Simulation summary

[r²SCAN] Ge2TiSiO8 (Pmmm): polycrystalline shear wave velocity = 5.358 km/s, Debye temperature (elastic) = 844.2 K
[HSE06] C13H9BCl3N (P-1): calculated band gap = 2.53 eV
[r²SCAN] PtSr2H4 (I4/mmm): volume per atom = 14.7 Å^3/atom
[r²SCAN] Al2Rh3Hf (P4/mmm): zz component of the Hf electric-field-gradient tensor in its principal axis system = -14.5 ×10²¹ V/m², EFG asymmetry (Hf) = 0.00, absolute value of the nuclear quadrupole coupling constant of hafnium = 1180 MHz, highest ν_NQR(Hf) = 253 MHz, zz component of the Al electric-field-gradient tensor in its principal axis system = -0.29 ×10²¹ V/m², EFG asymmetry (Al) = 0.00
[r²SCAN] Pd3NiTiHf2As4 (Pm): Fermi-level DOS projected onto Hf 5d orbitals (per eV per Hf atom) = 0.11, Fermi-level DOS projected onto Ti 3d orbitals (per eV per Ti atom) = 0.22, Fermi-level DOS projected onto Ni 3d orbitals (per eV per Ni atom) = 0.099, Fermi-level DOS projected onto Pd 4d orbitals (per eV per Pd atom) = 0.054, Fermi-level DOS projected onto As 4s orbitals (per eV per As atom) = 0.003, Fermi-level DOS projected onto As 4p orbitals (per eV per As atom) = 0.057
[r²SCAN+rVV10 with HSE06 band edges] F-43m GaP(100) contacted by I41md TaAs(001) (remark: this method failed a lab check: a barrier's change between two metals on one substrate): E_c − E_F at the interface = 1.61 eV, E_F − E_v at the interface = 0.607 eV
[PBEsol+U] CuYF6 (R-3), neutral O interstitial (O_{i}), 32-atom cell: total spin moment m_s of the cell = 8 Bohr magnetons, highest spin moment of any atom = 1.147 Bohr magnetons
[r²SCAN] Ba2Li4GeSi (Pmm2): volume per atom = 24.9 Å^3/atom
[r²SCAN+rVV10] SnIn4Se4 (Pa-3): slope of E_g versus pressure = 95.5 meV/GPa, calculated derivative of the band gap with respect to ln V = -2.87 eV, calculated derivative of the smallest direct gap with respect to ln V = -2.87 eV, bulk modulus = 30.0 GPa
[r²SCAN+rVV10] Ge2SiAs3 (C2/m), (2 0 -1) face, As termination above As and As, from the bulk band edges: surface IP = 4.89 eV
[r²SCAN] SrIn5Al (P4/mmm): optical dielectric constant (real part, 633 nm) = -21, optical dielectric constant (imaginary part, 633 nm) = 17
[r²SCAN] La2SnSi2 (Cmmm): density of states at the Fermi level with spin-orbit coupling = 0.56 per eV per atom
[r²SCAN] Ti2InBa3O9 (P-3m1): absolute value of the nuclear quadrupole coupling constant of titanium = 2.93 MHz, highest ν_NQR(Ti) = 0.629 MHz
[GGA-PBEsol] Cu2Mo (R-3m): density of states N(E) averaged over approximately E_F ± 0.2 eV = 0.634 states/eV per atom, ⟨v_F⟩ = 5.861 10⁵ m/s, free-carrier plasma energy averaged over all directions = 7.480 eV, intraband plasma energy for polarisation parallel to the basal plane = 7.708 eV, c-axis Drude plasma frequency = 7.001 eV, ⟨ρλ⟩ (orientational average) = 6.413 10⁻¹⁶ Ω m²
[GAM] ZnPtNb (P-6m2): in-plane ρλ product = 17.90 10⁻¹⁶ Ω m², out-of-plane (c-axis) ρλ product = 6.925 10⁻¹⁶ Ω m²
[HSE06] CuNi7 (Fm-3m), on the lattice of Pd7Cu: min. optical phonon freq. at Γ (imag. as negative) = 85.01 cm^-1
[r²SCAN] Co2FeGe4 (C2/m): logarithmic volume derivative of the magnetic moment = 2.45, bulk modulus = 125 GPa
[GGA-PBEsol] Nb3Ta2N5 (P-6m2): min. optical phonon freq. at Γ (imag. as negative) = 103.7 cm^-1
[r²SCAN] CuCeSi (P63/mmc): B_0 = 79 GPa
[PBE0] HgAg2SiS4 (Pmn21), -4.5% biaxial strain in the (001) plane: onset energy of strong light absorption (abs. coeff. 10/μm) = 3.547 eV, reflectivity R(λ = 589 nm) = 18.82 %, RI at 589 nm = 2.532, k (589 nm) = 0.000, RI at 193 nm = 2.721, k (193 nm) = 1.412
[r²SCAN+U] MnRb3O3 (P21/c), at 300 K: third-order anharmonic force in classically sampled thermal configurations as a percent of the harmonic force = 23, percentage contribution of four-phonon processes to the scattering of heat-carrying phonons = 9, percentage contribution of tunneling to thermal conductivity = 24
[r²SCAN] Ga2Sr (P6/mmm): mass density = 4.90 g/cm³, energy relative to competing phases = -55 meV/atom, cohesive energy = 3.09 eV atom⁻¹, D(E_F) = 0.38 per eV per atom
[r²SCAN] Sn5InY8 (I-4): formation energy from the elements = -0.81 eV atom⁻¹
[r²SCAN+rVV10] Ga0.68In0.32O1.5 glass (remark: a learned potential made the glass): ρ = 5.838 g/cm³, modulus of elasticity = 114 GPa, mean cation coordination number = 4.88, average bond distance = 1.988 Å, formation energy per atom (E_form) = -1.93 eV atom⁻¹